crystal	symmetry	functional	remark	result
ZnCr2O7	C2	r2SCAN+U	-	magnetic moment per formula unit 0.00 μB
CoRu	Cmmm, orthorhombic	PBE	another spin order may be lower	total spin moment per formula unit 2.35 μB
VWSeTe3	P3m1, trigonal	r2SCAN	another spin order may be lower	net moment 0.99 μB/formula unit
In6CuCo5	Cmmm, orthorhombic	PBEsol	another spin order may be lower	total magnetic moment per formula unit 2.58 μB